Computed values

niobium subnitride in R3̄m / PET-OMat-S (machine-learned potential) / ΔEf -0.72 eV/atom; vs experiment: Nb2N (hexagonal, P63/mmc): formation enthalpy -248.7 kJ/mol, or -0.8592 eV/atom
Ca1 Cu1 N1 in Pmmm / r2SCAN / ΔEf -0.63 eV/atom
Ca2CuAl7 in P-4m2 / r2SCAN / ΔEf -0.24 eV/atom
Bi2 Rb3 Sc1 in Ibam / r2SCAN+rVV10 / ΔEf -0.64 eV/atom
Cu5SeS4 in P-3m1 / r2SCAN+rVV10 / ΔEf -0.26 eV/atom
Li2BeSn in F-43m / r2SCAN / ΔEf -0.19 eV/atom
Li3 Sb1 Te4 in I4̄2m / HSE06 / ΔEf -0.63 eV/atom
C14H15N3O3 in P-1 / r2SCAN+rVV10 / ΔEf -0.20 eV/atom